{"formula": "OsSrNa2O6", "sg": "P2_1/c, No. 14", "xc": "r2SCAN", "theoretical lowest direct energy gap with spin–orbit effects [eV]": 1.37}
{"formula": "C15H14CuIN6O2", "sg": "P-1", "xc": "r2SCAN+rVV10", "theoretical lowest direct energy gap with spin–orbit effects [eV]": 1.46}
{"formula": "Ac2MgZrO6", "sg": "P21/c", "xc": "r2SCAN", "theoretical lowest direct energy gap with spin–orbit effects [eV]": 5.05}
{"formula": "PdBiCsF6", "sg": "Cm, No. 8", "xc": "r2SCAN", "theoretical lowest direct energy gap with spin–orbit effects [eV]": 1.70}